{"formula": "RuCu2Al", "sg": "F-43m", "xc": "PBEsol", "lowest optical phonon at the zone centre (negative if imaginary) [cm⁻¹]": 176.3, "mean linear thermal expansion coefficient at 300 K [10⁻⁶/K]": 10.44, "mean Grüneisen parameter at 300 K": 1.944, "heat capacity at constant pressure at 300 K [J/(mol K)]": 94.28, "entropy at 298.15 K [J/(mol K)]": 118.92}
{"formula": "tetragonal AlIn₂Sb₃", "sg": "I-4m2", "xc": "PBEsol", "lowest optical phonon at the zone centre (negative if imaginary) [cm⁻¹]": 38.57, "mean linear thermal expansion coefficient at 300 K [10⁻⁶/K]": 4.830, "mean Grüneisen parameter at 300 K": 0.555, "heat capacity at constant pressure at 300 K [J/(mol K)]": 142.92, "entropy at 298.15 K [J/(mol K)]": 244.32}